DFT results

Formula  Symmetry  Method  Reflectivity for light of wavelength 450 nm [%]  Reflectivity for light of wavelength 550 nm [%]  Reflectivity for light of wavelength 633 nm [%]  Reflectivity for light of wavelength 650 nm [%]
Sc4Mg5Ni2  P2/m  r2SCAN meta-GGA  52  53  57  59
Cu2BS3  Cc  r2SCAN meta-GGA  14  11  7  7
TiPtAuAl  F-43m  r2SCAN meta-GGA  40  42  43  44
WRuIr2  Ama2  r2SCAN meta-GGA  62  60  57  58
SrPt5  P6/mmm  r2SCAN meta-GGA  61  65  62  62
W12SiB6  Im-3  r2SCAN meta-GGA  51  53  56  56
Zr3TiNb3N8  R-3m  r2SCAN meta-GGA  23  61  76  77
RhGaGe2  Cmcm  r2SCAN meta-GGA  55  55  54  55
Ag3Au4Ga  Immm  r2SCAN meta-GGA  58  77  83  84
Hf3Zn11  Immm  r2SCAN meta-GGA  44  52  52  52
Ti2Pt9Al  P4/mmm  r2SCAN meta-GGA  63  64  60  59
La2Pd2Pt  Immm  r2SCAN meta-GGA  40  42  47  47